DFT results

When triclinic Ca2Mn9O13 (P-1) is calculated with r2SCAN+U, the bulk modulus K is 129 GPa. We ran HSE06 + spin-orbit coupling on the interface of AlAs with Al0.375Ga0.625As0.9375P0.0625 (substrate: GaAs(001)) and found that its conduction-band edge of Al0.375Ga0.625As0.9375P0.0625 above that of AlAs is 0.232 eV, its valence-band edge of AlAs above that of Al0.375Ga0.625As0.9375P0.0625 is -0.345 eV, its theoretical band gap of AlAs is 1.971 eV and its theoretical band gap of Al0.375Ga0.625As0.9375P0.0625 is 1.858 eV. We ran r2SCAN+rVV10 on CsHgScBr6 (P312) and found that its energy above the convex hull is 71 meV/atom, its cohesion energy is 3.10 eV atom⁻¹, its ρ is 4.13 g/cm^3 and its energy of formation including the spin-orbit interaction is -1.472 eV atom⁻¹. Measurements on Mg2Si (Fm-3m) find a Debye temperature of 450 K. We ran r²SCAN on orthorhombic magnesium silicide (Pnma) and found that its phonon cut-off frequency ν_max is 353 1/cm, its phonon band center is 211 1/cm, its Debye temperature from the mean phonon frequency is 404 K, its largest frequency gap in the phonon band structure is 0 1/cm, its zero-point vibrational energy is 39.2 meV/atom and its gravimetric heat capacity at constant volume (298 K) is 0.888 kJ/(kg K). We ran r²SCAN on CaPdCuZn (R3m) and found that its minimum Cu–Zn interatomic distance is 2.51 Å, its minimum Pd–Zn interatomic distance is 2.53 Å and its minimum Ca–Cu interatomic distance is 2.85 Å. We ran HSE06 on tetragonal Ni4MnFe3 (I4/mmm) (remark: doubtful: it includes the strain energy of another functional's geometry) and found that its ΔE_f is -0.08 eV atom⁻¹. We ran r²SCAN on monoclinic La2CuSn3 (Cm) and found that its net spin magnetic moment including spin–orbit interaction is 0.20 μB per formula unit. We ran r²SCAN on tetragonal Pd5InSb (P4/mmm) and found that its bulk modulus K is 149 GPa.